Compound, Space group, System, Method, Electronic specific heat coefficient [mJ/(mol K²)]
ScCoSiC, "Pmc2_1, orthorhombic", -, PBEsol+DMFT, 6.972
AgCu2GaS4, "Pmn2_1, orthorhombic", uniaxial strain ∥ [001]: -1%, PBEsol+DMFT, 15.960